DFT results

Task: estimate the r²SCAN result for α-SrGe(PO4)2.
Answer: average electron effective mass 0.67 mₑ

Q: What does r2SCAN with spin–orbit coupling give for Cu2HgSiS4 (space group Pmn21) (remark: The undoped crystal's own electrons and holes change the coefficient by 10 μV/K or more up to 10¹⁸ per cm³ at 600 K and up to 10¹⁹ at 900 K, and the second set's often at heavier doping and lower temperature too. Those values, of which some even have their sign reversed, hang on the gap, and on giving electrons and holes the same relaxation time. r2SCAN usually makes a gap too narrow. HSE06 gives these bands a gap of 1.64 eV)?
A: The intrinsic carrier concentration at 600 K is 3.4e+16 cm^-3 and the intrinsic carrier concentration at 900 K is 8.2e+17 cm^-3.

Q: What does r²SCAN give for AuCu3-type YSn3(110) surface (half a plane of YSn termination above 2 Sn)?
A: The shift of the outer Y atoms toward the vacuum, relative to the slab midplane is -0.47 angstrom and the shift of the outer Sn atoms toward the vacuum, relative to the slab midplane is -0.10 angstrom.

Task: estimate the r²SCAN result for Y6NiIr5 (space group Cmmm).
Answer: formation energy -0.79 eV per atom

Q: What does r²SCAN give for YPdSi2 (space group Cmcm)?
A: The energy width ΔE of the hyperbolic window is 0.00 eV and the mean interband ε″ (800–2500 nm) is 27.

Task: estimate the r2SCAN+D3(BJ) result for Mg2TeCl2 (space group P-3m1).
Answer: volumetric mass density 3.445 g/cm³, average nearest-neighbour interatomic distance 2.638 angstrom, unit cell dimension a 3.911 angstrom, lattice parameter c 8.992 angstrom and mean Mg-site bond distance (CN = 7) 2.898 angstrom

Task: estimate the r²SCAN result for LaAgSbO (space group P4/nmm).
Answer: ρ × λ (worst axis) 772 ×10⁻¹⁶ Ω m²

Q: What does HSE give for a Mg vacancy defect in SrMg2Bi2 (space group P-3m1)?
A: The charge-state transition level (0/-1) referenced to the VBM is 0.02 eV, the charge-state transition level (0/-1) under the CBM is 1.10 eV, the charge-state transition level (-1/-2) referenced to the VBM is 0.08 eV and the charge-state transition level (-1/-2) under the CBM is 1.04 eV.